With SevenNet-l3i5 (machine-learned potential), we obtain for TiFe in Pm-3m a unit cell volume of 25.82 Å³ and a number of atoms in the cell of 2.
Calculations on MgCdSi2SbP3 in P1 with PET-OMat-S (machine-learned potential) yield a unit cell volume (8 atoms) of 187.8 Å³ and a volume per atom of 23.47 Å³.
With r2SCAN+rVV10, we obtain for BaBiBr in I4/mmm a unit cell volume (12 atoms) of 418.9 Å³ and a volume per atom of 34.91 Å³.
With r2SCAN, we obtain for Al4SiC4 in Pnma a unit cell volume (Z = 4) of 401.0 Å³.